Calculations on the orthorhombic Zn₂SnO₄(011) [spinel (111)]/orthorhombic Ge₂ON₂(100) interface with r2SCAN+rVV10 yield a work of separation W_sep of 2.98 J/m², a shortest nearest-neighbor distance across the interface of 1.77 Å and an interface dipole Δ of -2.57 eV.

With r2SCAN+rVV10, we obtain for I-42d AgInSe2(110) on P-4m2 AlInAs2(100) [zincblende (110)] an ideal work of separation of 1.36 J/m², a distance between the closest film and substrate atoms of 2.41 Å and an interface dipole Δ of -0.04 eV.

With r2SCAN+rVV10, we obtain for Cu(111) on baddeleyite-type HfO₂(111) (remark: this method failed a lab check: a work of adhesion's change between two substrates) a work of separation W_sep of 1.00 J/m², a W_adh (upper limit 2 × metal surface energy) of 1.00 J/m² and a Young's contact angle of 118 °.

With r2SCAN+rVV10, we obtain for the tetragonal Cu₂S(100)/cubic GaAs(110) interface a work of separation W_sep of 0.580 J/m², a shortest nearest-neighbor distance across the interface of 2.41 Å and an interface dipole Δ of 0.450 eV.